O₁₁Sr₄V₄ (Pm); r2SCAN+U; volume: 12.4 Å³/atom
Ir3Pt2Al5 (P4/mmm), +2% biaxial strain in the (001) plane; GGA-PBEsol; density of states within about 0.2 eV of the Fermi level: 0.294 states/eV per atom; mean in-plane stress, positive in tension: 2.157 GPa
Ca3Ga2N4 (C2/m); r2SCAN meta-GGA; elastic constant (C46): 2.4 GPa
Ca₄GeSe₄Te (I4/m); PET-OMat-S (machine-learned potential); energy of formation: -1.57 eV/atom
Al₂Pt₃Sr₃ (Pnma); r2SCAN meta-GGA; field gradient Vzz (Al): 1.93 ×10²¹ V/m²; field gradient's asymmetry (Al): 0.99; quadrupole coupling size (Al): 6.83 MHz; highest NQR line (Al): 1.81 MHz
C₇Y₄ (001) (P2₁/c), Y-terminated, with 2 C beneath; r2SCAN meta-GGA; surface energy: 1.78 J/m2
MoOs₃ (Pmmn), +1.5% biaxial strain in the (100) plane, other dimensions held; GGA-PBEsol; density of states within about 0.2 eV of the Fermi level: 0.782 states/eV per atom; energy relative to the unstrained cell: 17.41 meV/atom; mean in-plane stress, positive in tension: 12.51 GPa
R-3m NaRhO2(10-14) on I-42d CdGeAs2(101), fit 2; r2SCAN+rVV10; work of separation: 0.632 J/m²; shortest distance across: 2.25 Å; interface dipole: -0.417 eV
NbO₆RuSr₂ (P4/mmm); HSE06 hybrid DFT; theoretical band gap: 0.00 eV
calcio-olivine (Ca₂O₄Si); HSE06 hybrid DFT; theoretical band gap: 5.93 eV
Ag₃AuZn₄ (I4/mmm); r2SCAN meta-GGA; states at the Fermi level: 0.22 per eV per atom
a-Ge₄₅Sb₁₁Te₁₅Se₂₉ (at.%); r2SCAN+rVV10 (remark: a learned potential made the glass; this method failed its lab check; its conductivities tend to be low); Allen-Feldman thermal conductivity (600 K): 0.186 W/(m K)
Sr5Al5Si (P-6m2); r2SCAN meta-GGA; absorption of a small sphere in water (400 to 700 nm): 17 μm²/μm³; absorption of a small sphere in water (700 to 1350 nm): 4.7 μm²/μm³
CoAl2Cr3S8 (R3m); r2SCAN meta-GGA; bulk modulus: 96 GPa
t-O₂Zr, gold atom occupying a zirconium lattice site (AuZr), 1 in 16; HSE06 hybrid DFT; theoretical widest gap near the Fermi level: 1.920 eV; theoretical gap between filled and empty levels: 1.920 eV; net spin moment of the cell: 1 μB; largest spin moment on one atom: 0.373 μB; vs experiment: undoped O2Zr (tetragonal, P42/nmc): band gap 5.8 eV
Ge₃Pd₂Sr₂ (Cmcm); r2SCAN meta-GGA; field gradient Vzz (Pd): -2.86 ×10²¹ V/m²; field gradient's asymmetry (Pd): 0.89; quadrupole coupling size (Pd): 45.6 MHz; highest NQR line (Pd): 12.3 MHz